First-principles data

Sr3GeO5 (P4/ncc), Eu on Sr's site, site 4c at 0.25 0.25 -0.01, in the growth that favours it most / r2SCAN with HSE06 band edges / formation energy with Fermi level at valence band top (charge +1): -2.21 eV / formation energy with Fermi level at valence band top (charge 0): 0.38 eV
BeSiAsP (I212121), Be on Si's site, in the growth that favours it most / r2SCAN with HSE06 band edges (remark: further charges may be stable) / formation energy with Fermi level at valence band top (charge -1): 1.78 eV / formation energy with Fermi level at valence band top (charge -2): 2.42 eV
zircon-type LuVO4 (I41/amd), Mg on Lu's site, in the growth that favours it most / r2SCAN with HSE06 band edges (remark: further charges may be stable) / formation energy with Fermi level at valence band top (charge +1): 2.62 eV / formation energy with Fermi level at valence band top (charge 0): 2.54 eV / formation energy with Fermi level at valence band top (charge -1): 3.50 eV
Sr2GaNbO6 (I4/m), N on O's site, site 4e at 0 0 0.25, in the growth that favours it most / r2SCAN with HSE06 band edges / formation energy with Fermi level at valence band top (charge +1): 1.15 eV / formation energy with Fermi level at valence band top (charge 0): 2.54 eV / formation energy with Fermi level at valence band top (charge -1): 4.16 eV
Mg2BrCl3 (R-3m), substitutional promethium impurity at the magnesium site, 3a site (0, 0, 0), most favorable growth conditions for the defect / r2SCAN+rVV10 with HSE06 band edges / formation energy with Fermi level at valence band top (charge +1): -3.34 eV / formation energy with Fermi level at valence band top (charge 0): 1.66 eV / formation energy with Fermi level at valence band top (charge -1): 7.86 eV / formation energy with Fermi level at valence band top (charge -2): 14.53 eV
gurimite (barium orthovanadate), substitutional iron impurity at the vanadium site, growth conditions giving the lowest defect formation energy / r2SCAN with HSE06 band edges (remark: further charges may be stable) / formation energy with Fermi level at valence band top (charge +1): -1.78 eV / formation energy with Fermi level at valence band top (charge 0): 0.46 eV / formation energy with Fermi level at valence band top (charge -1): 3.36 eV / formation energy with Fermi level at valence band top (charge -2): 7.03 eV
CaCuAs (P63/mmc), Ca vacancy, in the growth that favours it most / r2SCAN with HSE06 band edges / formation energy with Fermi level at valence band top (charge 0): 0.30 eV / formation energy with Fermi level at valence band top (charge -1): 0.30 eV / formation energy with Fermi level at valence band top (charge -2): 0.33 eV
Y3Cu3Sb4 (I-43d), Te on Sb's site, in the growth that favours it most / r2SCAN with HSE06 band edges / formation energy with Fermi level at valence band top (charge +1): 0.48 eV / formation energy with Fermi level at valence band top (charge 0): 1.10 eV
zinc diselenite (ZnSe2O5) (Pbcn), substitutional lithium impurity at the zinc site, μ_i fixed by the host's decomposition phases / r2SCAN with HSE06 band edges (remark: further charges may be stable) / formation energy with Fermi level at valence band top (charge -1): 1.87 eV
Ag3SbSe2S2 (C2), vacant sulfur site, growth conditions giving the lowest defect formation energy / r2SCAN+rVV10 with HSE06 band edges (remark: further charges may be stable) / formation energy with Fermi level at valence band top (charge 0): 0.65 eV
Li8TaNb7O24 (R3), substitutional titanium impurity at the tantalum site, growth conditions giving the lowest defect formation energy / r2SCAN with HSE06 band edges (remark: further charges may be stable) / formation energy with Fermi level at valence band top (charge +1): 0.60 eV / formation energy with Fermi level at valence band top (charge 0): 1.97 eV / formation energy with Fermi level at valence band top (charge -1): 3.04 eV
MgHgSn2P4 (I-4), vacant tin site, 2d site at (0, 0.5, 0.75), at the chemical potential limit giving the lowest defect formation energy / r2SCAN+rVV10 with HSE06 band edges / formation energy with Fermi level at valence band top (charge +2): 1.22 eV / formation energy with Fermi level at valence band top (charge +1): 1.47 eV / formation energy with Fermi level at valence band top (charge 0): 1.78 eV / formation energy with Fermi level at valence band top (charge -1): 3.32 eV / formation energy with Fermi level at valence band top (charge -2): 4.59 eV / formation energy with Fermi level at valence band top (charge -3): 6.74 eV
In2GeS4 (Pnma), substitutional magnesium impurity at the indium site, growth environment most conducive to this defect, lattice site 4c (0.12, 0.25, 0.64) / r2SCAN with HSE06 band edges (remark: further charges may be stable) / formation energy with Fermi level at valence band top (charge +1): 0.82 eV / formation energy with Fermi level at valence band top (charge -1): 1.03 eV
SrB2S4 (P21/c), vacant boron site, 4e site at (0.47, 0.58, 0.57), most favorable growth conditions for the defect / r2SCAN with HSE06 band edges (remark: further charges may be stable) / formation energy with Fermi level at valence band top (charge +1): 0.11 eV / formation energy with Fermi level at valence band top (charge -1): 2.48 eV / formation energy with Fermi level at valence band top (charge -2): 4.55 eV / formation energy with Fermi level at valence band top (charge -3): 6.92 eV
wurtzite indium monoantimonide, vacant antimony site, growth conditions giving the lowest defect formation energy / r2SCAN+rVV10 with HSE06 band edges / formation energy with Fermi level at valence band top (charge +3): 2.71 eV / formation energy with Fermi level at valence band top (charge +2): 2.68 eV / formation energy with Fermi level at valence band top (charge +1): 1.97 eV / formation energy with Fermi level at valence band top (charge -1): 2.37 eV / formation energy with Fermi level at valence band top (charge -2): 3.11 eV / formation energy with Fermi level at valence band top (charge -3): 3.50 eV
Bi2ZnZrO6 (R3), interstitial H, in the growth that favours it most / r2SCAN with HSE06 band edges / formation energy with Fermi level at valence band top (charge +1): -1.57 eV / formation energy with Fermi level at valence band top (charge -1): 4.49 eV